DFT results

Ba2PdNbO6 [Fm-3m, no. 225]
functional: r2SCAN meta-GGA
magnetic moment per atom: 0.00 μ_B/atom

Ca2ZnAsP [Cmc21, no. 36], calculated at 300 K
functional: r2SCAN meta-GGA
median phonon group velocity (heat-carrying modes, minimum-κ direction): 2.1 km s⁻¹
κ-weighted median phonon lifetime for transport along the least conductive direction: 9.0 ps

HoD3-type TmH3, p-type carriers
functional: r2SCAN with spin–orbit coupling
remark: The undoped crystal's own electrons and holes change the coefficient by 10 μV/K or more up to 10¹⁹ per cm³ at 300 K, up to 10²⁰ at 600 K and up to 10²⁰ at 900 K, and the second set's often at heavier doping and lower temperature too. Those values hang on the gap, and on giving electrons and holes the same relaxation time. r2SCAN can close a real gap. In the DFT code and without spin-orbit coupling, HSE06 gives these bands a gap of 0.12 eV
maximum power factor divided by relaxation time at 300 K: 1.7 ×10¹⁰ W/(m K² s)
maximum power factor divided by relaxation time at 600 K: 5.5 ×10¹⁰ W/(m K² s)
maximum power factor divided by relaxation time at 900 K: 10 ×10¹⁰ W/(m K² s)

PdPuCl6 [C2/m]
functional: r2SCAN+rVV10
average Bader charge of Pd: 0.76 e
average Bader charge of Pu: 2.20 e
average Bader charge of Cl: -0.49 e